crystal	functional	remark	result
Sn-terminated Zr₂SnC (0001) with a Bi (0001) overlayer	r²SCAN+rVV10	-	work of separation 0.75 J/m²; work of adhesion (at most twice the metal's surface energy) 0.62 J/m²; contact angle 0 degrees; spacing 2.80 Å
P-6m2 WN(0001) on Pbam Ca2SnO4(010)	r²SCAN+rVV10	this method failed a lab check: work of separation	work of separation 3.60 J/m²
P63mc AlN(10-10) on Cmcm SnSe(010)	r²SCAN+rVV10	-	work of separation 1.03 J/m²; shortest distance across 2.24 Å; interface dipole 0.107 eV
C54-type TiSi₂ (111) with a NiAl (110) overlayer	r²SCAN+rVV10	this method failed its lab check	work of separation 2.60 J/m²; work of adhesion (at most twice the metal's surface energy) 2.60 J/m²; contact angle 73 degrees
ZrH₂ (112)/TlBr (110) junction	r²SCAN+rVV10	this method failed a lab check: work of separation	work of separation 0.95 J/m²
P-3m1 PtSe2(0001) on P4/mmm MnPd(110)	r²SCAN+rVV10	-	work of separation 1.39 J/m²; shortest distance across 2.47 Å; contact potential 0.74 eV
F-43m BeS(110) on P213 ZrOS(100), fit 2	r²SCAN+rVV10	-	work of separation 0.795 J/m²; shortest distance across 1.55 Å; interface dipole -0.162 eV
RuSb₂ (010)/Bi₂O₂Se (103) junction, coincidence cell 3	r²SCAN+rVV10	-	work of separation 0.726 J/m²; shortest distance across 1.98 Å; interface dipole 0.261 eV
KAuO₂ (010)/SrTiO₃ (110) junction	r²SCAN+rVV10	-	work of separation 0.275 J/m²; shortest distance across 2.65 Å; interface dipole -1.34 eV
KNO₃ (11-20)/PbTe (111) junction, coincidence cell 2	r²SCAN+rVV10	-	work of separation 0.182 J/m²; shortest distance across 2.94 Å; interface dipole -0.380 eV
ZrC (001) with a V (110) overlayer	r²SCAN+rVV10	-	work of separation 3.77 J/m²; work of adhesion (at most twice the metal's surface energy) 3.77 J/m²; contact angle 73.2 degrees; spacing 1.37 Å
TiGe₂ (111)/hexagonal ZnS (10-10) [4H polytype] junction	r²SCAN+rVV10	this method failed a lab check: work of separation	work of separation 0.66 J/m²
α-W (110)/Ge (110) junction	r²SCAN+rVV10	this method failed a lab check: work of separation	work of separation 3.67 J/m²
TiSi₂ (010) (Cmcm)/InAs (110) junction	r²SCAN+rVV10	this method failed a lab check: work of separation	work of separation 1.56 J/m²
BaO-terminated BaZrO₃ (001) with a V (110) overlayer	r²SCAN+rVV10	this method failed a lab check: a work of adhesion's change between two substrates	work of separation 1.31 J/m²; work of adhesion (at most twice the metal's surface energy) 1.31 J/m²; contact angle 124 degrees
Ti₉Se₂ (010)/Ba₄Sb₂O (001) junction	r²SCAN+rVV10	this method failed a lab check: work of separation	work of separation 0.94 J/m²
PdCu₃ (100)/Cu₂ZnGeSe₄ (001) junction	r²SCAN+rVV10	this method failed a lab check: work of separation	work of separation 1.39 J/m²
Y₃Ge₄ (001)/CaIn₂P₂ (0001) junction	r²SCAN+rVV10	this method failed a lab check: work of separation	work of separation 1.54 J/m²
Nb(110) on HfO2(111) (baddeleyite structure)	r²SCAN+rVV10	this method failed a lab check: a work of adhesion's change between two substrates	work of separation 2.09 J/m²; work of adhesion (at most twice the metal's surface energy) 2.09 J/m²; contact angle 99 degrees
SrSn (111)/Bi₂O₂Se (101) junction	r²SCAN+rVV10	this method failed a lab check: work of separation	work of separation 1.03 J/m²
HfSiO₄ (101)/tetragonal HfO₂ (100) junction	r²SCAN+rVV10	-	work of separation 2.47 J/m²; shortest distance across 2.03 Å; interface dipole 0.362 eV
La₂Zr₂O₇ (110)/Te (10-10) junction	r²SCAN+rVV10	-	work of separation 0.29 J/m²; shortest distance across 2.75 Å; interface dipole -0.13 eV
TmIn₃ (100)/LiAlGe (110) junction	r²SCAN+rVV10	this method failed a lab check: work of separation	work of separation 1.34 J/m²
NaTaO₃ (001) with a Rh (111) overlayer	r²SCAN+rVV10	this method failed a lab check: a work of adhesion's change between two substrates	work of separation 1.16 J/m²; work of adhesion (at most twice the metal's surface energy) 1.16 J/m²; contact angle 125 degrees